Calculated properties

CaNi (Cmcm) | r2SCAN | E_hull 47 meV atom⁻¹ | cohesive energy Ec 3.44 eV/atom | density of states at the Fermi level 0.50 per eV per atom | bare linear specific-heat coefficient γb 2.36 mJ/(mol K²) | D_calc 3.75 g cm⁻³
Nb6GaSb (Pm-3) | r2SCAN | E_hull 43 meV atom⁻¹ | cohesive energy Ec 5.78 eV/atom | density of states at the Fermi level 1.20 per eV per atom | bare linear specific-heat coefficient γb 22.64 mJ/(mol K²) | D_calc 8.70 g cm⁻³ | ΔEf with SOC -0.279 eV/atom